Formula  Space group  Method  RI (long-wavelength limit)  ε∞  n at 589 nm  Long-wavelength birefringence  Birefringence value (Δn) at λ = 589 nm  Abbe number Vd
sodium barium protactinium oxide (NaBa3PaO6)  R-3c, rhombohedral  r2SCAN shifted to the HSE06 gap  1.87  3.50  1.90  0.004  0.004  43
C8H16BaN4O9S2  P-1, triclinic  r2SCAN+rVV10 shifted to the HSE06 gap  1.79  3.21  1.84  0.363  0.416  20
cesium silver copper bromide (Cs2AgCuBr4)  Fddd, orthorhombic  r2SCAN+rVV10 shifted to the HSE06 gap  1.79  3.22  1.83  0.024  0.023  30
CsLi2Br2Cl  Cmcm, orthorhombic  r2SCAN+rVV10 shifted to the HSE06 gap  1.67  2.77  1.69  0.014  0.015  42
C5H8N10  P21  r2SCAN+rVV10 shifted to the HSE06 gap  1.72  2.96  1.75  0.385  0.416  30
SrCa2V2O8  R-3m  r2SCAN shifted to the HSE06 gap  1.99  3.94  2.03  0.027  0.029  30